Calculated properties

[DFT (PBEsol)] BaCaZrTiO6 (#216): conventional cell volume = 523.8 Å³, number of formula units Z = 4
[PET-OMat-S+D3(BJ) (machine-learned potential)] HgTe (#154): conventional cell volume = 182.7 Å³, number of atoms in the cell = 6, volume per atom = 30.44 Å³
[r2SCAN+rVV10] La2O2(C4O4) (#12): unit cell volume = 318.0 Å³, number of formula units Z = 2, volume per atom = 13.25 Å³
[DFT (r2SCAN)] FeSn2 (#140): volume of the unit cell = 230.6 Å³, number of formula units Z = 4